Computed values

- BiSbTe₃, sheet, bilayer, one layer rotated by 180°, Te directly above Sb: PBE+D3(BJ) bilayer E_bind per unit area 0.425 J/m2
- BiSbSe₂Te, sheet, 2L, parallel, top-layer Se over bottom-layer Bi: DFT (LDA) bilayer E_bind per unit area 0.214 J/m2
- WS2, sheet, two layers, turned 180°, S over W: MACE-MPA-0+D3(BJ) (machine-learned potential) bilayer E_bind per unit area 0.595 J/m2
- BiAsSe₂Te, sheet, bilayer, one layer rotated by 180°, Te directly above Se: DFT (LDA) bilayer E_bind per unit area 0.119 J/m2